r2SCAN meta-GGA run on La5Pb3As (P63/mcm) finished: interband ε2 (0.5 eV) = 25, interband ε2 (0.75 eV) = 28, interband ε2 (1 eV) = 28, interband ε2 (1.25 eV) = 15, interband ε2 (1.5 eV) = 14, interband ε2 (2 eV) = 17
r2SCAN meta-GGA run on intermetallic Ba₃Pd₄Zn₂ (C2/m, no. 12) finished: interband ε2 (0.5 eV) = 37, interband ε2 (0.75 eV) = 31, interband ε2 (1 eV) = 23, interband ε2 (1.25 eV) = 18, interband ε2 (1.5 eV) = 15, interband ε2 (2 eV) = 12
r2SCAN meta-GGA run on Y3ScAu4 (P4/mmm) finished: interband ε2 (3 eV) = 7.0, interband ε2 (5 eV) = 6.6
r2SCAN meta-GGA run on intermetallic Ta₄Mo₃ (C2/m, no. 12) finished: interband ε2 (3 eV) = 21, interband ε2 (5 eV) = 19
r2SCAN meta-GGA run on BaCa2Ag2In2 (R-3m) finished: interband ε2 (3 eV) = 8.5, interband ε2 (5 eV) = 4.0
r2SCAN meta-GGA run on ScZrNiRu (Pmmm) finished: interband ε2 (0.5 eV) = 46, interband ε2 (0.75 eV) = 25, interband ε2 (1 eV) = 23, interband ε2 (1.25 eV) = 17, interband ε2 (1.5 eV) = 16, interband ε2 (2 eV) = 16
r2SCAN meta-GGA run on intermetallic FeCo₄ (I4/mmm, no. 139) finished: interband ε2 (3 eV) = 18, interband ε2 (5 eV) = 4.3
r2SCAN meta-GGA run on intermetallic ScNi₂Al₂ (P4/nmm, no. 129) finished: interband ε2 (3 eV) = 12, interband ε2 (5 eV) = 7.2
r2SCAN meta-GGA run on ScHfZrCu (P4mm) finished: interband ε2 (3 eV) = 13, interband ε2 (5 eV) = 8.2
r2SCAN meta-GGA run on lanthanum aluminum silicide LaAl₃Si₂ (P6/mmm, no. 191) finished: interband ε2 (3 eV) = 20, interband ε2 (5 eV) = 7.6
r2SCAN meta-GGA run on zirconium indium tin carbide Zr₄InSnC₂ (P6̄m2, no. 187) finished: interband ε2 (0.5 eV) = 29, interband ε2 (0.75 eV) = 25, interband ε2 (1 eV) = 35, interband ε2 (1.25 eV) = 29, interband ε2 (1.5 eV) = 20, interband ε2 (2 eV) = 17
r2SCAN meta-GGA run on intermetallic Pd₂PtIn (Pmmn, no. 59) finished: interband ε2 (0.5 eV) = 77, interband ε2 (0.75 eV) = 43, interband ε2 (1 eV) = 33, interband ε2 (1.25 eV) = 30, interband ε2 (1.5 eV) = 29, interband ε2 (2 eV) = 18
r2SCAN+rVV10 run on BaGa2As (Cm) finished: interband ε2 (3 eV) = 18, interband ε2 (5 eV) = 8.2
r2SCAN meta-GGA run on Ca8CuSn2 (C2/m) finished: interband ε2 (0.5 eV) = 35, interband ε2 (0.75 eV) = 27, interband ε2 (1 eV) = 26, interband ε2 (1.25 eV) = 22, interband ε2 (1.5 eV) = 14, interband ε2 (2 eV) = 13
r2SCAN meta-GGA run on copper silicide Cu₂Si (I4₁/amd, no. 141) finished: interband ε2 (3 eV) = 12, interband ε2 (5 eV) = 7.3
r2SCAN meta-GGA run on intermetallic Sr₂Pt₄In₃Bi (P4̄m2, no. 115) finished: interband ε2 (0.5 eV) = 77, interband ε2 (0.75 eV) = 50, interband ε2 (1 eV) = 43, interband ε2 (1.25 eV) = 38, interband ε2 (1.5 eV) = 25, interband ε2 (2 eV) = 12
r2SCAN meta-GGA run on La2Ir4InGa3 (P-4m2) finished: interband ε2 (0.5 eV) = 47, interband ε2 (0.75 eV) = 42, interband ε2 (1 eV) = 24, interband ε2 (1.25 eV) = 25, interband ε2 (1.5 eV) = 29, interband ε2 (2 eV) = 23
r2SCAN meta-GGA run on europium copper silicide EuCu₂Si₂ (I4/mmm, no. 139) finished: interband ε2 (3 eV) = 11, interband ε2 (5 eV) = 8.2
r2SCAN meta-GGA run on terbium cobalt boride TbCo₄B (P6/mmm, no. 191) finished: interband ε2 (0.5 eV) = 76, interband ε2 (0.75 eV) = 57, interband ε2 (1 eV) = 49, interband ε2 (1.25 eV) = 36, interband ε2 (1.5 eV) = 31, interband ε2 (2 eV) = 22
r2SCAN+rVV10 run on AuSbTe (P3m1, no. 156) finished: interband ε2 (3 eV) = 6.7, interband ε2 (5 eV) = 2.9
r2SCAN meta-GGA run on intermetallic Ca₃Ag₄Zn₂ (C2/m, no. 12) finished: interband ε2 (3 eV) = 3.3, interband ε2 (5 eV) = 3.8
r2SCAN+rVV10 run on LaAsSe (Pnma, no. 62) finished: interband ε2 (0.5 eV) = 11, interband ε2 (0.75 eV) = 7.7, interband ε2 (1 eV) = 6.8, interband ε2 (1.25 eV) = 7.5, interband ε2 (1.5 eV) = 7.9, interband ε2 (2 eV) = 7.5
r2SCAN meta-GGA run on intermetallic LaZn₂Al₂ (I4/mmm, no. 139) finished: interband ε2 (0.5 eV) = 16, interband ε2 (0.75 eV) = 18, interband ε2 (1 eV) = 23, interband ε2 (1.25 eV) = 30, interband ε2 (1.5 eV) = 26, interband ε2 (2 eV) = 27
r2SCAN meta-GGA run on intermetallic AgGa₂Al₃ (C2/m, no. 12) finished: interband ε2 (3 eV) = 11, interband ε2 (5 eV) = 1.9
r2SCAN meta-GGA run on intermetallic Y₅NiRu₄ (P4/mmm, no. 123) finished: interband ε2 (3 eV) = 10, interband ε2 (5 eV) = 9.7
r2SCAN meta-GGA run on Pd6Pt2Sb (Immm) finished: interband ε2 (0.5 eV) = 109, interband ε2 (0.75 eV) = 63, interband ε2 (1 eV) = 51, interband ε2 (1.25 eV) = 39, interband ε2 (1.5 eV) = 29, interband ε2 (2 eV) = 21
r2SCAN meta-GGA run on κ-Zr₉Mo₄P finished: interband ε2 (0.5 eV) = 87, interband ε2 (0.75 eV) = 62, interband ε2 (1 eV) = 46, interband ε2 (1.25 eV) = 37, interband ε2 (1.5 eV) = 37, interband ε2 (2 eV) = 28
r2SCAN meta-GGA run on zirconium tin nitride Zr₂SnN (R3̄m, no. 166) finished: interband ε2 (3 eV) = 13, interband ε2 (5 eV) = 6.9
r2SCAN meta-GGA run on intermetallic Mg₈Pt₂Ag (Imm2, no. 44) finished: interband ε2 (3 eV) = 5.5, interband ε2 (5 eV) = 2.4
r2SCAN meta-GGA run on HoPtGe (Pnma) finished: interband ε2 (3 eV) = 12, interband ε2 (5 eV) = 9.8
r2SCAN meta-GGA run on intermetallic Ba₂Ag₂In (C2/m, no. 12) finished: interband ε2 (3 eV) = 6.2, interband ε2 (5 eV) = 3.3
r2SCAN meta-GGA run on radium scandium rhenium oxide Ra₂ScReO₆ (Fm3̄m, no. 225) finished: interband ε2 (0.5 eV) = 0.73, interband ε2 (0.75 eV) = 0.07, interband ε2 (1 eV) = 0.25, interband ε2 (1.25 eV) = 10, interband ε2 (1.5 eV) = 3.5, interband ε2 (2 eV) = 0.03